DFT results

We ran r²SCAN on CoGa3Mn2 [P4/mmm] and found that its G is 69 GPa and its Young's modulus (Y) is 172 GPa.